GaBe$_{2}$CuSe$_{4}$ (space group I$\bar{4}$2m, tetragonal), temperature: 300, mass of: Be, mass: 24.3
functional: Boltzmann equation in r2SCAN, with Be's mass set to 24.3
average lattice thermal conductivity at room temperature (BTE, r2SCAN) with the atomic mass of one element changed: 15.13 W/(m·K)
phonon thermal conductivity κ$_{ph}$ in the highest-κ direction at room temperature, from the Boltzmann equation with r2SCAN and a modified mass for one element: 16.01 W/(m·K)
lowest directional κ$_{L}$ at room temperature (r2SCAN, phonon BTE, mass of one element altered): 13.37 W/(m·K)
lattice thermal conductivity anisotropy κ$_{max}$/κ$_{min}$ at room temperature with one element's mass changed (BTE, r2SCAN): 1.20
mean phonon thermal conductivity of the isotopically pure crystal at room temperature from the Boltzmann transport equation in r2SCAN, with the mass of one element altered: 15.63 W/(m·K)
mean fractional linewidth ⟨Γ/ω⟩ at room temperature from the phonon BTE (r2SCAN, one element assigned a different mass): 0.80 %